DFT results

* HfZr₂S₃Se₃ (No. 146): HSE06+D3(BJ) calculated E_g^dir 2.089 eV